r²SCAN+rVV10 run on SrAlSiH in P3m1 finished: unit cell volume (Z = 1) = 75.76 Å³
r2SCAN run on Ag1 Ca1 O4 V1 in Pnma finished: unit cell volume = 386.4 Å³, number of atoms in the cell = 28
r2SCAN run on Ir3Rh in I4/mmm finished: unit cell volume (Z = 2) = 113.2 Å³
r2SCAN run on B8 AlAs finished: unit cell volume (Z = 2) = 72.29 Å³
PBEsol run on NbNi2Al in P4/mmm finished: unit cell volume (Z = 1) = 50.99 Å³
r2SCAN run on K2 Mn3 Te4 in Ibam finished: unit cell volume = 1170 Å³, number of atoms in the cell = 36
GFN1-xTB (tight binding) run on Ga7N2P5 in I-4m2 finished: unit cell volume = 550.2 Å³, number of formula units Z = 2
r²SCAN+rVV10 run on Bi1 Li1 Ra1 Te3 in Cmcm finished: unit cell volume (Z = 4) = 812.9 Å³